First-principles data

| Formula | Symmetry | System | Functional | Surface energy γ [J/m2] |
|---|---|---|---|---|
| cubic CaCu6O8(331) | Fm-3m | - | r²SCAN | 0.79 |
| B2 WMo | Pm-3m | (111) surface, ending in half a plane of Mo over W | r²SCAN | 3.66 |
| monoclinic BiRuO4(301) | C2/c | outermost layer BiRuO4, subsurface BiRuO4 | r²SCAN | 0.95 |
| orthorhombic La3CuAs2Te2(001) | Fdd2 | - | r²SCAN | 0.78 |